Within r²SCAN, HfZrRh2 (Amm2) is found to have a real permittivity ε′ at 633 nm of 1.3 and an imaginary part of the dielectric constant at a wavelength of 633 nm of 25.